{"compound": "Ca2AgTaO6", "space_group": "P21/m, #11", "method": "r2SCAN", "net magnetic moment per f.u. [Bohr magnetons]": 0.00}